Computed values

PBEsol gives SrMg$_3$O$_4$ [Pm$\bar{3}$m] a calculated density of 3.927 g/cm3, an average nearest-neighbor distance of 2.281 Å, a length of lattice vector a of 4.562 Å, an average bond length from Sr to its 6 closest atoms of 2.281 Å and an average bond length from Mg to its 6 closest atoms of 2.281 Å. r²SCAN gives Li$_2$GeS$_3$ [Fdd2] a calculated density of 2.50 g/cm3, an energy above the convex hull of competing phases of -16 meV per atom and a cohesive energy per atom of 3.67 eV per atom. r2SCAN+D4 predicts that SeOBr$_2$ [I$\bar{4}$] has a calculated density of 3.59 g/cm3 and an energy above the convex hull of competing phases of 36 meV per atom. Measurements on SeOBr2 (phase not stated) find a density of 3.38 g/cm³ (298 K). PBE gives FeRu$_3$Sn$_2$ [P$\bar{3}$m1] a calculated density of 10.52 g/cm3, an energy above the convex hull of competing phases of 82 meV per atom, a cohesive energy per atom of 5.26 eV per atom and an electronic DOS g(E$_F$) of 0.29 per eV per atom. PBE predicts that LaCo$_2$Ni$_3$ [P6/mmm] has a calculated density of 8.32 g/cm3, an energy above the convex hull of competing phases of 91 meV per atom, a cohesive energy per atom of 4.88 eV per atom and an electronic DOS g(E$_F$) of 1.60 per eV per atom. r2SCAN+U predicts that CoF$_3$ [C2] has a calculated density of 3.56 g/cm3 and an energy above the convex hull of competing phases of 41 meV per atom. Measurements on CoF3 (phase not stated) find a density of 3.88 g/cm³ (hexagonal crystals). vdW-DF-cx predicts that Bi$_4$SnTe$_7$ [P$\bar{3}$m1] has a calculated density of 7.64 g/cm3 and an energy above the convex hull of competing phases of 4 meV per atom. r2SCAN+rVV10 predicts that BaCaNCl [R3m] has a calculated density of 4.18 g/cm3, an energy above the convex hull of competing phases of 42 meV per atom and a cohesive energy per atom of 4.37 eV per atom. r²SCAN gives TaRuSi [Ima2] a calculated density of 11.82 g/cm3, an energy above the convex hull of competing phases of 28 meV per atom, a cohesive energy per atom of 6.99 eV per atom and an electronic DOS g(E$_F$) of 0.58 per eV per atom. r²SCAN predicts that A-site-ordered perovskite Cu$_3$CdMn$_4$O$_{12}$ has a calculated density of 6.41 g/cm3, an energy above the convex hull of competing phases of 23 meV per atom and a cohesive energy per atom of 4.55 eV per atom. PBE gives D022-Mn$_3$Ga a calculated density of 7.70 g/cm3, an energy above the convex hull of competing phases of -15 meV per atom, a cohesive energy per atom of 3.66 eV per atom and an electronic DOS g(E$_F$) of 0.76 per eV per atom. As measured, Mn3Ga (I4/mmm) has a density of 7184 kg/m³ (tetragonal, 300 K, from X-ray cell). r²SCAN predicts that YbSb2O4Br [P4/mmm] has a calculated density of 7.24 g/cm3, an energy above the convex hull of competing phases of -31 meV per atom, a cohesive energy per atom of 4.49 eV per atom and an electronic DOS g(E$_F$) of 0.17 per eV per atom. r2SCAN+rVV10 predicts that ScAl(OH)$_6$ [Pc] has a calculated density of 2.47 g/cm3, an energy above the convex hull of competing phases of 33 meV per atom and a cohesive energy per atom of 4.77 eV per atom. r²SCAN gives Li$_2$Sr$_6$Cr$_2$ON$_8$ [P$\bar{1}$] a calculated density of 4.48 g/cm3, an energy above the convex hull of competing phases of -9 meV per atom and a cohesive energy per atom of 4.51 eV per atom. PBEsol gives Mn$_7$Be$_4$Si$_{10}$ [I4/mmm] a calculated density of 5.29 g/cm3 and an electronic DOS g(E$_F$) of 0.19 per eV per atom. r²SCAN gives CsCl-type VMn a calculated density of 6.68 g/cm3, a cohesive energy per atom of 4.17 eV per atom and an electronic DOS g(E$_F$) of 0.62 per eV per atom.